Simulation summary

| Formula | Space group | Theory | States at the Fermi level [per eV per atom] |
|---|---|---|---|
| Co2YSiP | I4mm | DFT-r2SCAN | 0.41 |
| CaMg2Au2Zn2 | R-3m | DFT-r2SCAN | 0.41 |
| Ca4HgSn2 | R-3m | DFT-r2SCAN | 0.022 |
| SrMg22Zn6 intermetallic | Fm-3m | DFT-r2SCAN | 0.39 |
| scandium ruthenium iridium carbide ScRu2IrC | P4/mmm | DFT-r2SCAN | 0.29 |
| Co5IrGa6 intermetallic | Cmmm | DFT-r2SCAN | 0.27 |
| La4CoAu intermetallic | C2/c | DFT-r2SCAN | 0.98 |
| titanium tantalum niobium carbide TiTaNb2C4 | P2/m | DFT-r2SCAN | 0.34 |
| strontium zinc germanide SrZnGe | P-6m2 | DFT-r2SCAN | 0.34 |
| niobium selenide Nb2Se3 | P3m1 | r²SCAN+rVV10 | 0.46 |
| SrLaGa intermetallic | Pnma | DFT-r2SCAN | 0.082 |
| La5CoAg2 intermetallic | Pbam | DFT-r2SCAN | 1.14 |
| VCoNi2 intermetallic | Amm2 | DFT-r2SCAN | 0.68 |
| CoPd8Zn2 | C2/m | DFT-r2SCAN | 0.60 |
| Y6RhIr5 intermetallic | Cmmm | DFT-r2SCAN | 0.28 |
| Ag3ZnGa2 | Pmmn | DFT-r2SCAN | 0.27 |